First-principles data

rock-salt PbTe by GGA-PBEsol -> unit-cell volume 266.4 Å³, number of formula units Z 4
Sc2Mn5 [I4/mmm] by r²SCAN -> cell volume (14 atoms) 241.6 Å³
Ti2Rh5ZnB2 [P4/mbm] by r²SCAN -> unit cell volume 249.6 Å³, number of atoms in the cell 20, volume per atom 12.48 Å³
orthorhombic TiRu2 [Cmmm] by GGA-PBEsol -> unit cell volume 168.6 Å³, number of atoms in the cell 12, volume per atom 14.05 Å³
tetragonal LaCu4Zn8 [I4/mmm] by r²SCAN -> cell volume (26 atoms) 384.8 Å³
orthorhombic InGa3Sb3As [Amm2] by r²SCAN -> unit cell volume 462.8 Å³, number of formula units Z 2
rhombohedral YBi2SbTe6 [R-3m] by r2SCAN+rVV10 -> cell volume V (hexagonal axes) 2064 Å³, number of atoms in the cell 60, volume per atom 34.40 Å³
Sc4TaN5 [I4/m] by r²SCAN -> unit cell volume 221.0 Å³, number of formula units Z 2